{"formula": "Ba2FeTeO6", "sg": "C2/m", "xc": "r2SCAN+U", "hull distance [meV atom⁻¹]": 37, "volumetric mass density [g/cm3]": 6.42, "SOC-corrected formation energy [eV per atom]": -2.253}
{"formula": "CuMnF6", "sg": "P-1", "xc": "r2SCAN+U", "hull distance [meV atom⁻¹]": 0.0, "volumetric mass density [g/cm3]": 4.19}
{"formula": "Ca2As", "sg": "Cmcm", "xc": "r2SCAN+rVV10", "hull distance [meV atom⁻¹]": 84, "cohesive energy Ec [eV per atom]": 3.59, "volumetric mass density [g/cm3]": 3.05}
{"formula": "K2AgIrCl6", "sg": "R-3", "xc": "r2SCAN+rVV10", "hull distance [meV atom⁻¹]": 13, "cohesive energy Ec [eV per atom]": 3.42, "volumetric mass density [g/cm3]": 4.08, "SOC-corrected formation energy [eV per atom]": -1.374}